Computed values

According to DFT-r2SCAN, HfNi3Zn9 [C2/m] has an energy above hull (E_hull) of 20 meV atom⁻¹, an E_coh of 2.81 eV atom⁻¹, a N(E_F) of 0.35 per eV per atom, a band-structure Sommerfeld coefficient γ_band of 10.9 mJ/(mol K²), a ρ_calc of 8.94 g/cc and a spin-orbit-corrected formation energy per atom of -0.226 eV atom⁻¹. According to DFT-r2SCAN, half-Heusler TaCoSn [F-43m] has a lowest optical phonon frequency at Γ (imaginary shown as negative) of 183.1 cm-1, an orientation-averaged linear thermal expansion coefficient α_L(300 K) of 6.566 ppm/°C, a Grüneisen constant γ at room temperature of 1.595, a Cp (300 K) of 70.23 J/(mol K) and a standard entropy at 298.15 K of 92.07 J/(mol K). At the r2SCAN+U level, Ba4FeTaO8 [Cmmm] shows a constant-volume heat capacity (Cv, 50 K) of 70 J/(mol K), a constant-volume heat capacity (Cv, 100 K) of 158 J/(mol K), a constant-volume heat capacity (Cv, 200 K) of 255 J/(mol K), a constant-volume heat capacity (Cv, 298 K) of 297 J/(mol K), a constant-volume heat capacity (Cv, 600 K) of 333 J/(mol K) and a constant-volume heat capacity (Cv, 1000 K) of 343 J/(mol K). According to DFT-r2SCAN, Y2Ni3RhSi4 [P-4m2] has an energy above hull (E_hull) of 9 meV atom⁻¹, an E_coh of 5.58 eV atom⁻¹, a N(E_F) of 0.45 per eV per atom, a band-structure Sommerfeld coefficient γ_band of 10.6 mJ/(mol K²) and a ρ_calc of 6.31 g/cc. At the DFT-r2SCAN level, stoichiometric Au5Zn8 shows a volume change on formation from the elements of -0.955 %, a formation energy of -230 kJ/mol, an energy relative to the lowest-energy decomposition products of 22 kJ/mol, a Young modulus of 145 GPa, a K of 127 GPa and a shear modulus (μ) of 55 GPa. At the DFT-r2SCAN level, La3IrZn [Fmmm] shows an energy above hull (E_hull) of 59 meV atom⁻¹, an E_coh of 4.57 eV atom⁻¹, a N(E_F) of 0.82 per eV per atom, a band-structure Sommerfeld coefficient γ_band of 9.70 mJ/(mol K²), a ρ_calc of 8.36 g/cc and a spin-orbit-corrected formation energy per atom of -0.481 eV atom⁻¹. According to DFT-r2SCAN, VRu3Ga2 [P4/mmm] has an energy above hull (E_hull) of 46 meV atom⁻¹, an E_coh of 5.31 eV atom⁻¹, a N(E_F) of 0.39 per eV per atom, a band-structure Sommerfeld coefficient γ_band of 5.46 mJ/(mol K²) and a ρ_calc of 10.18 g/cc. At the DFT-r2SCAN level, amorphous Co47Fe13Hf13B27 (remark: a learned potential made the glass) shows a vibrational entropy at 300 K of 3.03 k_B per atom and a zero-point vibrational energy (ZPVE) of 51.4 meV atom⁻¹. According to PET-OMAD-S (machine-learned potential), SrCd2C3N6 [C2/m] has an orientation-averaged linear thermal expansion coefficient α_L(300 K) of 10.24 ppm/°C, a Grüneisen constant γ at room temperature of 1.081, a Cp (300 K) of 213.2 J/(mol K) and a standard entropy at 298.15 K of 259.9 J/(mol K). According to PBEsol+DMFT, Co4SiGe [Pmn2_1] has a linear specific heat coefficient γ of 30.864 mJ/(mol K²). According to DFT-r2SCAN, CsCu4Se3 [P4/mmm] has an energy above hull (E_hull) of 20 meV atom⁻¹, an E_coh of 3.44 eV atom⁻¹, a N(E_F) of 0.46 per eV per atom, a band-structure Sommerfeld coefficient γ_band of 8.64 mJ/(mol K²) and a ρ_calc of 6.14 g/cc. According to DFT-r2SCAN, La2ScGaO6 [P2_1/c] has a vibrational entropy at 50 K of 14 J/(mol K), a vibrational entropy at 100 K of 53 J/(mol K), a vibrational entropy at 200 K of 141 J/(mol K), a vibrational entropy at 298 K of 214 J/(mol K), a vibrational entropy at 600 K of 369 J/(mol K) and a vibrational entropy at 1000 K of 492 J/(mol K). According to DFT-r2SCAN, MoRu [Cmmm] has an energy above hull (E_hull) of 47 meV atom⁻¹, an E_coh of 5.95 eV atom⁻¹, a N(E_F) of 0.47 per eV per atom, a band-structure Sommerfeld coefficient γ_band of 2.20 mJ/(mol K²) and a ρ_calc of 11.19 g/cc. According to DFT-r2SCAN, Ba4Au [Cm] has an energy above hull (E_hull) of 25 meV atom⁻¹, an E_coh of 2.64 eV atom⁻¹, a N(E_F) of 0.77 per eV per atom, a band-structure Sommerfeld coefficient γ_band of 9.10 mJ/(mol K²), a ρ_calc of 4.89 g/cc and a spin-orbit-corrected formation energy per atom of -0.325 eV atom⁻¹. At the DFT-r2SCAN level, Fe3Zn [Cmmm] shows an energy above hull (E_hull) of 10 meV atom⁻¹, an E_coh of 3.87 eV atom⁻¹, a N(E_F) of 0.36 per eV per atom, a band-structure Sommerfeld coefficient γ_band of 3.40 mJ/(mol K²) and a ρ_calc of 7.93 g/cc. At the DFT-r2SCAN level, BaGa12Ge4 [Im-3] shows an energy above hull (E_hull) of 114 meV atom⁻¹, an E_coh of 3.07 eV atom⁻¹, a N(E_F) of 0.34 per eV per atom, a band-structure Sommerfeld coefficient γ_band of 13.6 mJ/(mol K²) and a ρ_calc of 5.87 g/cc. At the DFT-PBEsol level, Ba2ScHfO6 [Fm-3m] shows a lowest optical phonon frequency at Γ (imaginary shown as negative) of 65.59 cm-1, an orientation-averaged linear thermal expansion coefficient α_L(300 K) of 7.362 ppm/°C, a Grüneisen constant γ at room temperature of 1.283, a Cp (300 K) of 218.3 J/(mol K) and a standard entropy at 298.15 K of 271.5 J/(mol K). At the DFT-r2SCAN level, La3Fe3Ga [Cmcm] shows an energy above hull (E_hull) of 218 meV atom⁻¹, an E_coh of 4.09 eV atom⁻¹, a N(E_F) of 0.68 per eV per atom, a band-structure Sommerfeld coefficient γ_band of 11.27 mJ/(mol K²) and a ρ_calc of 6.74 g/cc. According to DFT-r2SCAN, SrCu3S3 [P6_3/m] has an energy above hull (E_hull) of 45 meV atom⁻¹, an E_coh of 4.04 eV atom⁻¹, a N(E_F) of 0.34 per eV per atom, a band-structure Sommerfeld coefficient γ_band of 5.60 mJ/(mol K²) and a ρ_calc of 4.21 g/cc. According to DFT-r2SCAN, YAg3Zn [P2_1/m] has an energy above hull (E_hull) of 47 meV atom⁻¹, an E_coh of 3.07 eV atom⁻¹, a N(E_F) of 0.36 per eV per atom, a band-structure Sommerfeld coefficient γ_band of 4.25 mJ/(mol K²) and a ρ_calc of 8.18 g/cc. According to DFT-r2SCAN, Ca5Pd4Au [P4/mmm] has an energy above hull (E_hull) of 19 meV atom⁻¹, an E_coh of 3.72 eV atom⁻¹, a N(E_F) of 0.35 per eV per atom, a band-structure Sommerfeld coefficient γ_band of 8.3 mJ/(mol K²), a ρ_calc of 6.24 g/cc and a spin-orbit-corrected formation energy per atom of -0.695 eV atom⁻¹. At the DFT-r2SCAN level, BaSrMg4 [F-43m] shows an energy above hull (E_hull) of 8 meV atom⁻¹, an E_coh of 1.87 eV atom⁻¹, a N(E_F) of 0.97 per eV per atom, a band-structure Sommerfeld coefficient γ_band of 13.68 mJ/(mol K²) and a ρ_calc of 2.72 g/cc. According to PBEsol+DMFT, Ti2I5Br [Amm2] ((001) biaxial strain, ε = +3%) has a linear specific heat coefficient γ of 53.528 mJ/(mol K²). At the PET-OMAD-S (machine-learned potential) level, InAlN2 [P3m1] shows a standard entropy at 298.15 K of 68.84 J/(mol K). According to DFT-r2SCAN, YIrIn5 [P4/mmm] has an energy above hull (E_hull) of 0.0 meV atom⁻¹, an E_coh of 3.80 eV atom⁻¹, a N(E_F) of 0.31 per eV per atom, a band-structure Sommerfeld coefficient γ_band of 5.04 mJ/(mol K²), a ρ_calc of 8.85 g/cc and a spin-orbit-corrected formation energy per atom of -0.482 eV atom⁻¹. According to DFT-r2SCAN, YCoRh2C [P4/mmm] has an energy above hull (E_hull) of 129 meV atom⁻¹, an E_coh of 5.81 eV atom⁻¹, a N(E_F) of 0.30 per eV per atom, a band-structure Sommerfeld coefficient γ_band of 3.55 mJ/(mol K²) and a ρ_calc of 8.95 g/cc. According to r2SCAN+rVV10, C2H4K2N8O2 [P2_1/c] has a vibrational entropy at 50 K of 32 J/(mol K), a vibrational entropy at 100 K of 97 J/(mol K), a vibrational entropy at 200 K of 203 J/(mol K), a vibrational entropy at 298 K of 284 J/(mol K), a vibrational entropy at 600 K of 479 J/(mol K) and a vibrational entropy at 1000 K of 659 J/(mol K). At the PET-OMAD-S (machine-learned potential) level, TiNi2In [Fm-3m] shows a lowest optical phonon frequency at Γ (imaginary shown as negative) of 123.7 cm-1, an orientation-averaged linear thermal expansion coefficient α_L(300 K) of 14.58 ppm/°C, a Grüneisen constant γ at room temperature of 2.387, a Cp (300 K) of 97.52 J/(mol K) and a standard entropy at 298.15 K of 141.36 J/(mol K). According to r2SCAN+U, Ca3Fe2Si3O12 garnet has a vibrational entropy at 50 K of 8 J/(mol K), a vibrational entropy at 100 K of 50 J/(mol K), a vibrational entropy at 200 K of 176 J/(mol K), a vibrational entropy at 298 K of 298 J/(mol K), a vibrational entropy at 600 K of 578 J/(mol K) and a vibrational entropy at 1000 K of 816 J/(mol K). In experiments on it, the standard entropy is 316.4 J/(mol K) (andradite, 298 K, specific heat). According to r2SCAN+U, SrWF5 [C2/c] has a constant-volume heat capacity (Cv, 50 K) of 46.9 J/(mol K), a constant-volume heat capacity (Cv, 100 K) of 91.7 J/(mol K), a constant-volume heat capacity (Cv, 200 K) of 134.4 J/(mol K), a constant-volume heat capacity (Cv, 298 K) of 152.6 J/(mol K), a constant-volume heat capacity (Cv, 600 K) of 168.0 J/(mol K) and a constant-volume heat capacity (Cv, 1000 K) of 172.2 J/(mol K). According to PBEsol+DMFT, LaCoC2 [Amm2] has a linear specific heat coefficient γ of 4.952 mJ/(mol K²). According to PBEsol+DMFT, Co2CuIn2 [I4/mmm] has a linear specific heat coefficient γ of 89.10 mJ/(mol K²).